Simulation summary

r²SCAN+rVV10 gives a neutral cadmium-site vacancy in rhombohedral Rb₄CdCl₆ (R3̄c, rhombohedral) (Cd-rich) (remark: ends as Cl on Cd's site beside a vacancy of Cl) a ΔM_tot of 0.0 Bohr magnetons.
r²SCAN+rVV10 predicts that a neutral Cd vacancy in MgHg2Cd2Se5 (I-4m2) (Cd-rich) has a ΔM_tot of 0.0 Bohr magnetons.
r²SCAN+U gives a neutral O vacancy in ZnMn2O4 (I41/amd) (O-rich) a ΔM_tot of 0.0 Bohr magnetons.
r²SCAN+U gives a neutral cobalt-site vacancy in monoclinic Sr₃CoPtO₆ (C2/c, monoclinic) (Co-rich) a ΔM_tot of -5 Bohr magnetons.